According to HSE06, FeZr4Ru3Te4 [P-43m] has a calculated energy band gap of 1.68 eV.

At the HSE06, corrected for spin-orbit coupling level, gamma(H)-Bi2MoO6 shows a calculated energy band gap of 3.86 eV. In the lab, Bi2MoO6 (Pca21) shows a band gap of 2.7 eV (direct, approximate).

According to HSE06, TlAgPb2Cl6 [R3] has a calculated energy band gap of 4.07 eV.

According to HSE06, CuAlTeSe [Cc] has a calculated energy band gap of 2.18 eV.